{"compound": "orthorhombic Ga₂SrB₂O₇(110) surface", "space_group": "Cmcm", "system": "outermost layer O, subsurface GaO₂", "method": "r2SCAN", "outer atoms move out from slab middle (O) [Å]": -0.12}